Compound  Space group  Functional  Remark  Result
carbon dioxide phase III  -  r²SCAN+D3(BJ)  doubtful: two programs disagree under rVV10  volume of the conventional unit cell 167.2 Å³; number of formula units Z 4; volume per atom 13.93 Å³
In2Ni3Ag3Sb2  Pmm2  DFT (LDA)  -  cell volume 183.5 Å³; number of atoms in the cell 10
Ca6Ga7O16  I-43d  DFT-r2SCAN  -  unit-cell volume 1855 Å³; number of atoms in the cell 116
CoZnTi4N2  Amm2  HISS  -  volume of the unit cell 187.4 Å³; number of atoms in the cell 16; volume per atom 11.71 Å³
Zn2Li2SbP  P-4m2  DFT-PBEsol  -  unit cell volume 107.8 Å³; number of formula units Z 1; volume per atom 17.96 Å³
gallia  P6_3/mmc  PET-OMAD-S (machine-learned potential)  -  volume of the conventional unit cell (10 atoms) 102.8 Å³; volume per atom 10.28 Å³
Al4CdSb4Se  R3m  DFT-r2SCAN  -  volume of the conventional unit cell (hexagonal axes) 879.4 Å³; number of atoms in the cell 30
K4FeTe3O12  R3m  DFT-r2SCAN  -  volume of the conventional unit cell (hexagonal axes, Z = 6) 1601 Å³